First-principles data

Formula  Space group  Theory  Remark  Energy of formation [eV/atom]
CuGe7V16O48  P-1  r²SCAN+U  -  -2.18
In6NP4As  R3  r²SCAN+D3(BJ)+SOC  -  -0.27
VGaF3  Pm-3m  HSE06  -  -2.52
Pb2SiC  P3m1  HSE06  -  0.72
LaCo6Zn6  Immm  r2SCAN  -  -0.11
CaYPdAg  F-43m  TPSS  -  -0.47
HfZrSnSe6  R3  RPA@r²SCAN  -  -1.08
C20H24Cd2Cl4N2O4  P-1  r²SCAN+rVV10  -  -0.39
Cd2SnGeAs4  I-42m  LDA  -  -0.03
LiBa3RuNb4O15  P-1  r2SCAN  -  -2.84
Hg2ZnTe3  Imm2  mBEEF  -  -0.34
TiIrCuAl6  P4mm  WC  doubtful: it includes the strain energy of another functional's geometry  -0.25